{"compound": "B1 magnesium oxide", "system": "N_O-N_O associate", "method": "HSE06", "remark": "N_O–N_O(+4) may not be converged", "complex binding energy for N_O^+1 + N_O^+3 ⇌ (N_O-N_O)^+4 (positive means attraction) [eV]": 3.78}
{"compound": "Y2RuIrZn", "space_group": "Imm2", "method": "r2SCAN", "V_zz at the Y nucleus [×10²¹ V/m²]": -7.27, "Y quadrupolar asymmetry parameter η_Q": 0.53, "V_zz at the Ru nucleus [×10²¹ V/m²]": -11.1, "Ru quadrupolar coupling magnitude [MHz]": 123, "highest Ru NQR frequency [MHz]": 36.0}
{"compound": "LiBa3LaTeO8", "space_group": "Cmcm, no. 63", "method": "r2SCAN+rVV10", "total magnetic moment per atom [Bohr magnetons per atom]": 0.00}
{"compound": "Au3Sn4As (gold tin arsenide)", "space_group": "Cmmm, no. 65", "method": "r2SCAN", "unscreened Drude ħω_p [eV]": 6.53, "lowest bare plasma energy over all polarisations [eV]": 6.20, "lowest plasmon energy ħω_pl [eV]": 11.30, "−ε_1/ε_2 at 633 nm": 1.4, "solar absorptivity of the opaque material [%]": 17, "luminous transmittance T_lum for a 10 nm thin film [%]": 14}
{"compound": "Zr3TeO8", "space_group": "P2_1/c, no. 14", "method": "r2SCAN", "average volume per atom [Å³ per atom]": 12.6}
{"compound": "intermetallic Sc2MgRh4Ga", "space_group": "R-3m, no. 166", "method": "r2SCAN", "interband part of Im ε(ω) at a photon energy of 0.5 eV": 63, "interband part of Im ε(ω) at a photon energy of 0.75 eV": 37, "interband part of Im ε(ω) at a photon energy of 1 eV": 38, "interband part of Im ε(ω) at a photon energy of 1.25 eV": 40, "interband part of Im ε(ω) at a photon energy of 1.5 eV": 22, "interband part of Im ε(ω) at a photon energy of 2 eV": 14}
{"compound": "L-Mg2NF", "system": "holes", "method": "r2SCAN with spin–orbit coupling", "Seebeck coefficient α for a doping density of 1e+18/cm³ at 300 K [μV K⁻¹]": 709, "Seebeck coefficient α for a doping density of 1e+19/cm³ at 300 K [μV K⁻¹]": 510, "Seebeck coefficient α for a doping density of 1e+20/cm³ at 300 K [μV K⁻¹]": 313, "Seebeck coefficient α for a doping density of 1e+21/cm³ at 300 K [μV K⁻¹]": 123}
{"compound": "intermetallic RuZn2Ga", "space_group": "P2_1/m, no. 11", "method": "r2SCAN", "CIELAB lightness L*": 75, "CIELAB red-green coordinate a*": 1, "CIELAB b*": 4, "CIELAB chroma": 4}